Simulation summary

formula; symmetry; system; theory; result
K2PtS2; Immm; at 600 K; DFT (r2SCAN); "κL along a 3.6 W m-1 K-1; lattice thermal conductivity along the b axis 0.86 W m-1 K-1; lattice thermal conductivity κl in the c direction 0.89 W m-1 K-1"
Co₂InSnO₆; R3; temp. 300 K; r2SCAN+U; "κL along a 14 W m-1 K-1; lattice thermal conductivity along the b axis 14 W m-1 K-1; lattice thermal conductivity κl in the c direction 13 W m-1 K-1"
BaMnPF; P4/nmm; temp. 300 K; DFT (r2SCAN); "κL along a 8.6 W m-1 K-1; lattice thermal conductivity along the b axis 8.6 W m-1 K-1; lattice thermal conductivity κl in the c direction 4.6 W m-1 K-1"
ordered BaTe₀.₅S₀.₅; R-3m; temp. 600 K; r2SCAN+rVV10; "κL along a 1.6 W m-1 K-1; lattice thermal conductivity along the b axis 1.6 W m-1 K-1; lattice thermal conductivity κl in the c direction 1.9 W m-1 K-1"
NdMnSbO; P4/nmm; temp. 600 K; DFT (r2SCAN); "phononic part of the thermal conductivity 2.9 W m-1 K-1; phonon thermal conductivity of the isotopically pure crystal 3.0 W m-1 K-1; lattice thermal conductivity at a grain size of 100 nm 2.3 W m-1 K-1; thermal diffusivity of the lattice 1.5 mm²/s; CV 1.93 MJ/(m³ K); anharmonic phonon linewidth as a percentage of phonon frequency (weighted by heat capacity) 2.7"
CoTeO₃; Pnma; temp. 600 K; r2SCAN+U; "κL along a 1.8 W m-1 K-1; lattice thermal conductivity along the b axis 2.3 W m-1 K-1; lattice thermal conductivity κl in the c direction 1.6 W m-1 K-1"
Ag₂Mg₂TeO₆; C2/m; temp. 600 K; DFT (r2SCAN); "κL along a 4.4 W m-1 K-1; lattice thermal conductivity along the b axis 4.1 W m-1 K-1; lattice thermal conductivity κl in the c direction 7.5 W m-1 K-1"
Sr₃RuO₆; R-3; temp. 300 K; DFT (r2SCAN); "phononic part of the thermal conductivity 4.8 W m-1 K-1; phonon thermal conductivity of the isotopically pure crystal 4.8 W m-1 K-1; lattice thermal conductivity at a grain size of 100 nm 2.9 W m-1 K-1; thermal diffusivity of the lattice 2.2 mm²/s; CV 2.17 MJ/(m³ K); anharmonic phonon linewidth as a percentage of phonon frequency (weighted by heat capacity) 2.4"
Ba2FeNbO6; Fm-3m; at 600 K; r2SCAN+U; "phononic part of the thermal conductivity 3.3 W m-1 K-1; phonon thermal conductivity of the isotopically pure crystal 3.3 W m-1 K-1; lattice thermal conductivity at a grain size of 100 nm 2.8 W m-1 K-1; thermal diffusivity of the lattice 1.1 mm²/s; CV 2.93 MJ/(m³ K); anharmonic phonon linewidth as a percentage of phonon frequency (weighted by heat capacity) 5.9"
Ba₂AlH₇; C2/c; temp. 300 K; DFT (r2SCAN); "κL along a 4.9 W m-1 K-1; lattice thermal conductivity along the b axis 3.3 W m-1 K-1; lattice thermal conductivity κl in the c direction 4.2 W m-1 K-1"
K2PbO3; P63/mcm; at 300 K; DFT (r2SCAN); "κL along a 4.2 W m-1 K-1; lattice thermal conductivity along the b axis 4.2 W m-1 K-1; lattice thermal conductivity κl in the c direction 2.5 W m-1 K-1"
Zn₂AlCr₃Se₈; R-3m; temp. 600 K; DFT (r2SCAN); "phononic part of the thermal conductivity 5.4 W m-1 K-1; phonon thermal conductivity of the isotopically pure crystal 5.5 W m-1 K-1; lattice thermal conductivity at a grain size of 100 nm 3.3 W m-1 K-1; thermal diffusivity of the lattice 2.8 mm²/s; CV 1.94 MJ/(m³ K); anharmonic phonon linewidth as a percentage of phonon frequency (weighted by heat capacity) 2.0"
Lu₂O₃; R-3c; temp. 600 K; DFT (r2SCAN); "phononic part of the thermal conductivity 7.0 W m-1 K-1; phonon thermal conductivity of the isotopically pure crystal 7.0 W m-1 K-1; lattice thermal conductivity at a grain size of 100 nm 4.2 W m-1 K-1; thermal diffusivity of the lattice 2.4 mm²/s; CV 2.88 MJ/(m³ K); anharmonic phonon linewidth as a percentage of phonon frequency (weighted by heat capacity) 3.9"
Ba₄Bi₂O; I4mm; temp. 300 K; r2SCAN+rVV10; "κL along a 1.6 W m-1 K-1; lattice thermal conductivity along the b axis 1.6 W m-1 K-1; lattice thermal conductivity κl in the c direction 0.79 W m-1 K-1"
LaY₂TaO₇; Cmcm; temp. 300 K; DFT (r2SCAN); "phononic part of the thermal conductivity 4.1 W m-1 K-1; phonon thermal conductivity of the isotopically pure crystal 4.1 W m-1 K-1; lattice thermal conductivity at a grain size of 100 nm 3.0 W m-1 K-1; thermal diffusivity of the lattice 1.7 mm²/s; CV 2.41 MJ/(m³ K); anharmonic phonon linewidth as a percentage of phonon frequency (weighted by heat capacity) 3.0"
Sr3Cr2O6; I4/mmm; at 600 K; r2SCAN+U; "κL along a 3.2 W m-1 K-1; lattice thermal conductivity along the b axis 3.2 W m-1 K-1; lattice thermal conductivity κl in the c direction 1.9 W m-1 K-1"
ordered In₀.₅Ga₀.₅F₃; R-3; temp. 600 K; DFT (r2SCAN); "κL along a 2.9 W m-1 K-1; lattice thermal conductivity along the b axis 2.9 W m-1 K-1; lattice thermal conductivity κl in the c direction 3.9 W m-1 K-1"
RbTlMgF₄; I4mm; temp. 300 K; DFT (r2SCAN); "κL along a 2.0 W m-1 K-1; lattice thermal conductivity along the b axis 2.0 W m-1 K-1; lattice thermal conductivity κl in the c direction 0.63 W m-1 K-1"
BaPt2S3; P41212; at 600 K; DFT (r2SCAN); "phononic part of the thermal conductivity 0.86 W m-1 K-1; phonon thermal conductivity of the isotopically pure crystal 0.87 W m-1 K-1; lattice thermal conductivity at a grain size of 100 nm 0.78 W m-1 K-1; thermal diffusivity of the lattice 0.51 mm²/s; CV 1.68 MJ/(m³ K); anharmonic phonon linewidth as a percentage of phonon frequency (weighted by heat capacity) 6.4"
RbPt₂S₃; R-3m; temp. 600 K; DFT (r2SCAN); "κL along a 1.7 W m-1 K-1; lattice thermal conductivity along the b axis 1.7 W m-1 K-1; lattice thermal conductivity κl in the c direction 0.29 W m-1 K-1"
Ba3GdInS6; R-3c; at 600 K; r2SCAN+rVV10; "κL along a 0.93 W m-1 K-1; lattice thermal conductivity along the b axis 0.93 W m-1 K-1; lattice thermal conductivity κl in the c direction 1.3 W m-1 K-1"
GaCr₃HfSe₈; R3m; temp. 600 K; DFT (r2SCAN); "phononic part of the thermal conductivity 3.1 W m-1 K-1; phonon thermal conductivity of the isotopically pure crystal 3.2 W m-1 K-1; lattice thermal conductivity at a grain size of 100 nm 1.8 W m-1 K-1; thermal diffusivity of the lattice 1.7 mm²/s; CV 1.80 MJ/(m³ K); anharmonic phonon linewidth as a percentage of phonon frequency (weighted by heat capacity) 1.7"
K₃InP₂; Ibam; temp. 300 K; r2SCAN+rVV10; "phononic part of the thermal conductivity 1.2 W m-1 K-1; phonon thermal conductivity of the isotopically pure crystal 1.2 W m-1 K-1; lattice thermal conductivity at a grain size of 100 nm 0.91 W m-1 K-1; thermal diffusivity of the lattice 0.90 mm²/s; CV 1.28 MJ/(m³ K); anharmonic phonon linewidth as a percentage of phonon frequency (weighted by heat capacity) 3.8"
P2Se; P21/m; at 300 K; r2SCAN+rVV10; "κL along a 4.8 W m-1 K-1; lattice thermal conductivity along the b axis 22 W m-1 K-1; lattice thermal conductivity κl in the c direction 1.8 W m-1 K-1"